TlNbOCl4 (No. 5) by r2SCAN+rVV10 → electron effective mass 1.40 electron masses
CsGa2H3P2O10 (P21/c) by r²SCAN → electron effective mass 0.48 electron masses
GdAlO3 (No. 74) by r²SCAN → electron effective mass 45.00 electron masses
C15H14N4O6 (No. 2) by r2SCAN+rVV10 → electron effective mass 16.00 electron masses
MnSnS4 (P2/m) by r2SCAN+rVV10 → electron effective mass 0.71 electron masses
TlScGeI6 (No. 149) by r2SCAN+rVV10 → electron effective mass 4.90 electron masses
Ba4Mg2Sb3As (No. 8) by GGA-PBEsol → electron effective mass 0.34 electron masses
C15H14F3N3O3 (No. 2) by r2SCAN+rVV10 → electron effective mass 9.30 electron masses
Ba2(NO3)(OH)3 (P-62m) by r²SCAN → electron effective mass 5.60 electron masses
Cu2SiCl6 (R3) by HSE06+D3(BJ) → electron effective mass 0.57 electron masses
Li3PS4 (No. 31) by r²SCAN → electron effective mass 1.00 electron masses
Cd3HgS3Se (P3m1) by GLLB-SC → electron effective mass 0.11 electron masses
KPO3 (No. 62) by r²SCAN → electron effective mass 0.55 electron masses
HfWO5 (No. 8) by GGA-PBEsol (remark: doubtful) → electron effective mass 0.67 electron masses
V2Te9 (No. 15) by r2SCAN+rVV10 → electron effective mass 0.69 electron masses
Rb3K2CuAsP (R-3m), R-3m order with 100% unlike pairs by r²SCAN → electron effective mass 0.24 electron masses
MgCdSi2As4 (No. 82) by r2SCAN+D3(BJ) → electron effective mass 0.23 electron masses
CaPbTe2 (No. 166) by MS1 → electron effective mass 0.22 electron masses
Ba3SrPd2O6 (No. 5) by r²SCAN → electron effective mass 0.55 electron masses
Ta2NbSbO10 (No. 6), ε_biax = +1.5% in the (010) plane by GGA-PBEsol (remark: doubtful) → electron effective mass 1.26 electron masses
Cs3AcBi2O6 (No. 164) by r2SCAN+rVV10 → electron effective mass 1.40 electron masses
Li2CeMoO4 (No. 119) by r2SCAN+U → electron effective mass 0.70 electron masses
Fe2MoO4 (C2/m) by r2SCAN+U → electron effective mass 7.50 electron masses
Na3ZnIn3Cl8 (No. 166) by r2SCAN+rVV10 → electron effective mass 0.65 electron masses